{"compound": "Zr2Al3C4", "space_group": "P6_3/mmc, #194", "method": "PET-OMAD-S (machine-learned potential)", "conventional cell volume [Å³]": 213.3, "number of formula units Z": 2}
{"compound": "rock-salt strontium selenide", "space_group": "Fm-3m, #225", "method": "DFT-PBEsol", "unit cell volume (8 atoms) [Å³]": 238.5, "volume per atom [Å³]": 29.81}
{"compound": "Fe3CoMn2", "space_group": "C2/m", "method": "SevenNet-0 (machine-learned potential)", "volume of the unit cell [Å³]": 127.9, "number of atoms in the cell": 12, "volume per atom [Å³]": 10.66}
{"compound": "scacchite (manganese(II) chloride)", "method": "r2SCAN+rVV10", "conventional cell volume (hexagonal axes) [Å³]": 202.4, "number of formula units Z": 3, "volume per atom [Å³]": 22.49}
{"compound": "Sn2TiTe6", "space_group": "P-31m, #162", "method": "rev-vdW-DF2", "unit-cell volume (Z = 1) [Å³]": 273.7, "volume per atom [Å³]": 30.42}
{"compound": "TiPt2S2Se4", "space_group": "Cm", "method": "r2SCAN+D3(BJ)", "cell volume [Å³]": 377.0, "number of formula units Z": 2, "volume per atom [Å³]": 20.94}
{"compound": "NaYVWO6", "space_group": "P21", "method": "r2SCAN+U", "volume of the unit cell (Z = 2) [Å³]": 231.2}
{"compound": "Ba3Zn2Si2", "space_group": "C2/m", "method": "DFT-r2SCAN", "cell volume V (Z = 2) [Å³]": 427.8}